First-principles data

Compound, Space group, Theory, Remark, Result
rhombohedral ZnGeSb2, R3m, PET-MAD-S 1.6 (machine-learned potential), -, unit cell volume (hexagonal axes) 345.2 Å³; number of atoms in the cell 12
cubic perovskite AgNiF3, Pm-3m, PBEsol+U, -, volume of the conventional unit cell 61.43 Å³; number of atoms in the cell 5
hexagonal HgAg2, P6/mmm, PBE+D3(BJ), -, unit cell volume 55.61 Å³; number of atoms in the cell 3
triclinic Li6Sb2SeS5, P1, PBEsol, -, cell volume V 279.4 Å³; number of formula units Z 1; volume per atom 19.96 Å³
cubic PtSi2, Fm-3m, rMS-RPBEl, -, conventional cell volume 191.9 Å³; number of atoms in the cell 12
cubic Pb4Ir3CoNb4, P-43m, SevenNet-0 (machine-learned potential), -, cell volume V 247.9 Å³; number of atoms in the cell 12; volume per atom 20.66 Å³
monoclinic CuCsPSe3, P21/c, r²SCAN, -, unit cell volume (24 atoms) 703.0 Å³; volume per atom 29.29 Å³
rhombohedral SrTiO3 (strontium titanium trioxide), R3m, PBEsol+U, doubtful, "volume of the conventional unit cell (hexagonal axes, 15 atoms) 178.2 Å³"